LiTi₂B₅C in Amm2 | DFT-r2SCAN | conventional cell volume 148.0 Å³ | number of formula units Z 2 | volume per atom 8.220 Å³
Nb8CuNi3 in C2/m | DFT-HSE06 | cell volume V (24 atoms) 368.9 Å³